DFT results

compound	space group	case	theory	remark	result
orthorhombic Y2TiNb3Ge4	#21	-	r²SCAN	doubtful: the k-mesh, or the interpolation on it, may be too coarse	electronic density of states near the Fermi level (within about 0.2 eV) 0.329 states/eV per atom
monoclinic Mn4Al3	#12	-	r²SCAN	-	bulk modulus B 75 GPa
monoclinic In2GeSe4	#12	negative charge carriers (e⁻)	r²SCAN+SOC	The undoped crystal's own electrons and holes change the coefficient by 10 μV/K or more up to 10¹⁹ per cm³ at 600 K and up to 10²⁰ at 900 K, and the second set's often at heavier doping and lower temperature too. Those values hang on the gap, and on giving electrons and holes the same relaxation time. r2SCAN usually makes a gap too narrow. HSE06 gives these bands a gap of 0.56 eV	maximum power factor per unit relaxation time (PF/τ) at room temperature 10 ×10¹⁰ W/(m K² s); maximum power factor per unit relaxation time (PF/τ) at 600 K 30 ×10¹⁰ W/(m K² s); maximum power factor per unit relaxation time (PF/τ) at 900 K 50 ×10¹⁰ W/(m K² s)
tetragonal LaYZn2As2O2	#99	arsenic vacancy defect, site 1a at 0 0 0.46	r²SCAN with HSE06 band edges	-	zero-phonon transition energy for hole capture by the q = 0 defect 1.10 eV; lattice relaxation energy for hole capture by the 0 charge state 0.31 eV; average phonon energy for hole capture in charge state 0 19 meV; lower bound on the Huang–Rhys factor S for hole capture in charge state 0 15.7; classical hole capture barrier (q = 0) 0.52 eV; emission peak energy for radiative hole capture in charge state 0 0.80 eV
rhombohedral NiGeF6	#148	-	r²SCAN, at 300 K with vibrations	-	phonon-corrected volume V at room temperature from the r2SCAN meta-GGA 11.72 Å³/atom
monoclinic Ge3P7Se3	#4	-	HSE	-	calculated Eg (direct) 0.83 eV
KCoPO4·H2O	Pc	-	r²SCAN+U and HSE06	-	ε(0) 6.9
orthorhombic Fe3B4	#71	-	GGA-PBEsol	-	phonon-limited current spin polarization P, maximized over direction 0.00 %; abs(mean current spin polarization), e–ph scattering only 0.00 %; phonon-limited electrical resistivity at room temperature in the lowest-resistivity direction 22.63 micro-ohm cm
tetragonal SrCoRhAs2	#119	-	r²SCAN	-	strontium 4d density of states at the Fermi energy per eV per strontium atom 0.34; cobalt 3d density of states at the Fermi energy per eV per cobalt atom 0.57; rhodium 4d density of states at the Fermi energy per eV per rhodium atom 0.43; arsenic 4s density of states at the Fermi energy per eV per arsenic atom 0.020; arsenic 4p density of states at the Fermi energy per eV per arsenic atom 0.29
triclinic PdAg2Zn9	#2	-	r²SCAN	-	ħω_p 7.00 eV; vF,rms 11.1 ×10⁵ m/s; electrical resistivity times electron MFP 11.7 ×10⁻¹⁶ Ω m²; ħω_p,min 6.44 eV; ωp,max 7.53 eV; ρ0λ along the best axis 10.5 ×10⁻¹⁶ Ω m²
orthorhombic K2BaInAs2	#26	-	r²SCAN+rVV10	-	Im ε_inter at ħω = 3 eV 9.2; Im ε_inter at ħω = 5 eV 5.9
orthorhombic Sc4AuGa3	#25	-	r²SCAN	-	net spin moment 0.04 μ_B/atom
Au(001)/InP(001) interface with Se on the P site	-	1.43×10¹⁴ per cm²	r²SCAN	the Fermi level reaches a band edge; a lone dopant may differ; an idealized interface; this method failed its lab check on Si and Ge	electron SBH 0.04 eV; hole barrier height 0.99 eV
Ba3Ga2ZrO8	P-3m1	-	r²SCAN	-	mh* (ab plane) 4.1 m0; effective mass of holes in the c direction 12 m0
CrTe2I	C2/m	-	r²SCAN+rVV10 shifted to the HSE06 gap	-	calculated optical absorption onset relative to Eg 0.28 eV; optical absorption edge at 10 μm⁻¹ (direct transitions only) 1.52 eV; α_direct at λ = 589 nm 29 per μm; ideal solar conversion efficiency of a 0.5 micron thick PV cell without phonon-assisted absorption 24.0 %
tetragonal Cu2CdI4	#121	-	r²SCAN	-	lowest zone-centre optic mode frequency (negative when imaginary) 45.60 cm^-1